Calculations on a pair made of a fluorine substitutional on oxygen and a fluorine substitutional on oxygen in ordered Hf0.5Zr0.5O2 (space group Pc) (an ordered alloy) with HSE06 yield a complex binding energy for F_O^• + F_O^• ⇌ (F_O-F_O)^•• (isolated defects minus complex) of -0.16 eV.

Calculations on a pair made of an yttrium substitutional on hafnium and a lanthanum substitutional on hafnium in monoclinic HfO2 (space group P2_1/c) with HSE06 (remark: the host may rearrange around La_Hf–Y_Hf(0)) yield a complex binding energy for neutral defects (isolated defects minus complex) of 0.96 eV.

With HSE06, we obtain for Si on Ga's site next to a vacancy of Ga in InGaZnO4 (space group P2/m) (an ordered alloy) (remark: Si_Ga–v_Ga can rearrange into a lower defect; v_Ga can rearrange into a lower defect) a complex binding energy for Si_Ga^• + Vac_Ga′′′ ⇌ (Si_Ga-Vac_Ga)′′ (isolated defects minus complex) of 1.44 eV.

Calculations on a pair made of hydrogen at an interstitial site and an indium substitutional on cadmium in CdTe with HSE06 yield a complex binding energy for In_Cd^• + H_i^• ⇌ (In_Cd-H_i)^•• (isolated defects minus complex) of -0.38 eV and a complex binding energy for In_Cd^• + H_i′ ⇌ (In_Cd-H_i)^× (isolated defects minus complex) of 0.78 eV.